Calculated properties

| Formula | Symmetry | Case | Functional | Remark | Result | experimental value |
|---|---|---|---|---|---|---|
| CdC12N2H10Br2 | P-1, triclinic | (01-1) surface, H-terminated, with Br beneath, from the bulk band edges | DFT-HSE06 | - | conduction band minimum below the vacuum level 3.1 eV | - |
| ScTi3Rh4 | P4/mmm, tetragonal | - | DFT-r2SCAN | - | average volume per atom 15 Å^3/atom | - |
| C16H20CoN14 | P-1 | - | r²SCAN+rVV10 | - | depth of the opposite-spin VBM below the overall VBM 0.05 eV; opposite-spin conduction band edge above the CBM 0.40 eV | - |
| kesterite Ag2ZnSiSe4 | - | Zn on the Si site | r²SCAN with HSE06 band edges | further charges may be stable | unpaired-electron count n_unp at a net charge of 0 0.00; unpaired-electron count n_unp at a net charge of -1 1; unpaired-electron count n_unp at a net charge of -2 0.00 | - |
| YRhBi2 | I4/mmm | - | r²SCAN+rVV10 | - | absorption cross section per unit volume of a small sphere in water from 400 to 700 nm 18 μm²/μm³; absorption cross section per unit volume of a small sphere in water from 700 to 1350 nm 5.1 μm²/μm³ | - |
| Hf4GaPC2 | P-6m2, hexagonal | - | PET-MAD-S 1.6 (machine-learned potential) | - | formation energy from the elements -1.1 eV/atom | - |
| TlLuSe2 | R-3m | - | r²SCAN+rVV10 | - | stiffness coefficient c11 87.8 GPa; stiffness coefficient c12 23.5 GPa; stiffness coefficient c13 31.3 GPa; stiffness coefficient c33 86.2 GPa; stiffness coefficient c44 31.5 GPa; stiffness coefficient c14 12.6 GPa | - |
| cubic yttrium oxide | - | Ge on the Y site complexed with an O self-interstitial | DFT-r2SCAN | the host may rearrange around Ge_Y–O_i(+3) | association energy (> 0 is attractive) for Ge_Y⁺¹ + O_i⁺² -> (Ge_Y-O_i)⁺³ 0.48 eV | - |
| MnAg3Zn4 | P4/mmm | - | DFT-r2SCAN | - | average volume per atom 15 Å^3/atom | - |
| Ba3In4Ge2 | C2/m, monoclinic | - | DFT-r2SCAN | - | formation energy from the elements -0.6 eV/atom | - |
| CoAuSe2 | R-3m | - | HSE06+SOC | - | undoped electrical conductivity over relaxation time along the a axis at 300 K 0.0024 ×10¹⁸ per Ω m s; undoped electrical conductivity over relaxation time along the a axis at 600 K 0.21 ×10¹⁸ per Ω m s; undoped electrical conductivity over relaxation time along the a axis at 900 K 1.2 ×10¹⁸ per Ω m s; undoped electrical conductivity over relaxation time along the c axis at 300 K 0.0023 ×10¹⁸ per Ω m s; undoped electrical conductivity over relaxation time along the c axis at 600 K 0.20 ×10¹⁸ per Ω m s; undoped electrical conductivity over relaxation time along the c axis at 900 K 1.1 ×10¹⁸ per Ω m s | - |
| Zn(NO3)2·2H2O | P2_1/c, monoclinic | (010) surface, O-terminated, with O, N, H, half a plane of O, H and Zn beneath, from the bulk band edges | r²SCAN+rVV10 | - | surface ionization potential (IP) 7.5 eV | - |
| sulvanite copper niobium selenide | P-43m, cubic | - | DFT-r2SCAN | signs depend on the cell's orientation | frequency-doubling coefficient d14 -11.1 pm/V | - |
| BaCaV2O7 | C2, monoclinic | - | PET-OMAD-S (machine-learned potential) | without LO-TO splitting | top zone-centre optical mode 892 cm-1 | - |
| Bi2SnTe4 | R-3m | - | r²SCAN+rVV10 and r²SCAN | - | conduction-band Fröhlich electron–phonon coupling constant 0.307; electron polaron binding energy Ep 4.5 meV; electron polaron effective mass 0.16 m_e; mean polar LO phonon energy 15 meV | - |
| Ta2Cr2AlC3 | P6_3/mmc, hexagonal | - | EV93 | - | calculated VBM–CBM gap 0.0 eV | - |
| MgNiRh2B | P4/mmm, tetragonal | - | DFT-r2SCAN | - | interband contribution to ε2 at 0.5 eV 23; interband contribution to ε2 at 0.75 eV 24; interband contribution to ε2 at 1 eV 32; interband contribution to ε2 at 1.25 eV 36; interband contribution to ε2 at 1.5 eV 35; interband contribution to ε2 at 2 eV 25 | - |
| film of ZrNi2Si2 on 6H-SiC (000-1) | - | - | DFT-r2SCAN | - | γ_int 1.45 J m⁻² | - |
| LaAl | Cmcm | - | DFT-r2SCAN | - | net magnetic moment μ 0.0 μB/atom | - |
| MgFeInO4 | Imma | - | r²SCAN+U | - | Mg rms displacement from equilibrium along a, ⟨u_a²⟩^(1/2), at 298 K 0.072 Å; root-mean-square displacement of magnesium atoms along b at 298 K 0.078 Å; r.m.s. amplitude of thermal vibration of Mg along the c-axis at T = 298 K 0.071 Å; Fe rms displacement from equilibrium along a, ⟨u_a²⟩^(1/2), at 298 K 0.062 Å; root-mean-square displacement of iron atoms along b at 298 K 0.065 Å; r.m.s. amplitude of thermal vibration of Fe along the c-axis at T = 298 K 0.063 Å | - |
| CaAg2MgCl6 | R3, rhombohedral | - | DFT-r2SCAN | - | electron DOS effective mass 0.41 m_e; Nc at 300 K 6.5e+18 per cm³; energy difference between the first and second conduction bands 1.79 eV; hole effective mass mp* 4.6 m_e; effective hole mass for density of states calculations 10 m_e; Nv at 300 K 8.3e+20 per cm³ | - |
| La2SiO5 (10-1) (P2_1/c)/LaCuOSe (102) (P4/nmm) interface | - | - | r²SCAN+rVV10 with HSE06 band edges | - | valence band discontinuity ΔEv (positive if higher in La2SiO5) -2.66 eV; conduction band discontinuity ΔEc (positive if higher in La2SiO5) 0.96 eV | - |
| RhSi (100) (P2_13)/LaP (100) (Fm-3m) | - | - | r²SCAN+rVV10 with HSE06 band edges | this method failed a lab check: a barrier's change between two metals on one substrate | electron Schottky barrier -0.30 eV; hole Schottky barrier 0.37 eV | - |
| Mg7NiSi4O16 | P-1, triclinic | - | r²SCAN+U | - | bulk-to-shear modulus ratio 1.63; longitudinal sound velocity 8.44 km s⁻¹; shear sound velocity 4.91 km s⁻¹; average sound speed v_avg 5.45 km s⁻¹; θ_Debye 745 K; minimal lattice thermal conductivity (k_min) 2.1 W/(m K) | - |
| Cs3OsF7 | P4/mbm, tetragonal | - | DFT-r2SCAN | - | in-plane electron effective mass m*ab 42 m_e; me*[001] 9.4 m_e | - |
| SrCa2Ga6 | P6/mmm, hexagonal | - | DFT-r2SCAN | - | zz component of the Sr electric-field-gradient tensor in its principal axis system -0.63 ×10²¹ V/m²; quadrupole asymmetry parameter for strontium 0.00; Sr NQCC (absolute value) 4.68 MHz; highest Sr NQR frequency 0.780 MHz; zz component of the Ca electric-field-gradient tensor in its principal axis system -0.01 ×10²¹ V/m²; zz component of the Ga electric-field-gradient tensor in its principal axis system 4.74 ×10²¹ V/m² | - |
| Ca2Pt2Si | C2/c, monoclinic | - | DFT-r2SCAN | - | zz component of the Ca electric-field-gradient tensor in its principal axis system 3.86 ×10²¹ V/m²; quadrupole asymmetry parameter for calcium 0.80; Ca NQCC (absolute value) 3.81 MHz; highest Ca NQR frequency 0.761 MHz; zz component of the Si electric-field-gradient tensor in its principal axis system -2.04 ×10²¹ V/m²; quadrupole asymmetry parameter for silicon 0.27 | - |
| C7H10N2O6 | P2_1, monoclinic | - | r²SCAN+rVV10 | - | N 2p orbital occupancy per atom 3.6; DOS-weighted average of E − E_VBM over occupied N 2p states -6.04 eV | - |
| InAs3O9 | Cc | - | DFT-r2SCAN | signs depend on the cell's orientation | piezoelectric stress constant (e31) -0.04 C/m2; piezoelectric stress constant (e32) 0.19 C/m2; piezoelectric stress constant (e33) -0.14 C/m2; piezoelectric stress constant (e35) -0.16 C/m2 | - |
| Ca2PtGa | P2_1/m, monoclinic | - | DFT-r2SCAN | - | NN Pt–Ga separation 2.49 Å; NN Ca–Pt separation 3.04 Å; NN Ca–Ga separation 3.08 Å | - |
| La5Ru3Al2 | I2_13, cubic | dilute-limit Cu incorporation | DFT-r2SCAN | it replaces Al; with a chemical potential of -1.09 eV for the replaced atom | ΔH_sol (elemental solute reference) -0.08 eV | - |
| TiO2 | Pnma | - | DFT-r2SCAN | - | hull distance 67 meV/atom; E_coh per atom 6.71 eV/atom; mass per unit volume 2.70 g/cm3 | TiO2 (phase not stated): cohesive energy = 6.45 eV per atom (heats of formation); TiO2 (rutile, P42/mnm): density = 4.3 g/cm³ (specific gravity) |